DFT results

Compound  Space group  Method  Formation energy from the elements [eV/atom]
Ta2Mo3  #123  r²SCAN  -0.2
Ba2Ca3Sb4  #14  r2SCAN+rVV10  -1.3
Cs2CaMnBr6  P-3m1  r2SCAN+U+rVV10  -1.9
Ge3P4  #215  r²SCAN  0.0